At the r²SCAN+U, quasi-harmonic to first order, at constant pressure, with the electrons' part, if any level, stoppaniite (Be3Fe2Si6O18) shows a constant-pressure heat capacity Cp at 300 K calculated with r2SCAN+U of 444 J/(mol K). According to r²SCAN+U, quasi-harmonic to first order, at constant pressure, with the electrons' part, if any, scheelite-type BaMoO4 has a constant-pressure heat capacity Cp at 300 K calculated with r2SCAN+U of 117.6 J/(mol K). Measurements on it find a heat capacity of 114.7 J/(mol K) (298 K). At the r²SCAN+U, quasi-harmonic to first order, at constant pressure, with the electrons' part, if any level, NiGeO3 (space group R-3) shows a constant-pressure heat capacity Cp at 300 K calculated with r2SCAN+U of 91.5 J/(mol K). According to r²SCAN+U, quasi-harmonic to first order, at constant pressure, with the electrons' part, if any, BaMn2O4 (space group Pbcn) has a constant-pressure heat capacity Cp at 300 K calculated with r2SCAN+U of 140.0 J/(mol K). According to r²SCAN+U, quasi-harmonic to first order, at constant pressure, with the electrons' part, if any, EuCu3O4 (space group Pm-3n) has a constant-pressure heat capacity Cp at 300 K calculated with r2SCAN+U of 174.4 J/(mol K). According to r²SCAN+U, quasi-harmonic to first order, at constant pressure, with the electrons' part, if any, CuAl3O6 (space group C2) has a constant-pressure heat capacity Cp at 300 K calculated with r2SCAN+U of 170 J/(mol K). According to r²SCAN+U, quasi-harmonic to first order, at constant pressure, with the electrons' part, if any, Zn5Be4Fe3Si6O24 (space group P1) has a constant-pressure heat capacity Cp at 300 K calculated with r2SCAN+U of 693 J/(mol K). At the r²SCAN+U, quasi-harmonic to first order, at constant pressure, with the electrons' part, if any level, MgMn2(PO4)2 (space group P-1) shows a constant-pressure heat capacity Cp at 300 K calculated with r2SCAN+U of 220 J/(mol K).